DFT (r2SCAN) gives Al8CoY2 in No. 123 a ΔH_f of -0.4 eV per atom.

hybrid DFT (HSE06) predicts that Heusler HfPd2Sn (remark: doubtful: it includes the strain energy of another functional's geometry) has a ΔH_f of -0.9 eV per atom.

SCAN+rVV10 predicts that a sheet of Hf4S5SeTe2 in Pm (1 layer) (remark: doubtful: it includes the strain energy of another functional's geometry) has a ΔH_f of -1.5 eV per atom.

r2SCAN+rVV10 gives RbY4TaO9 in P21/m a ΔH_f of -3.5 eV per atom.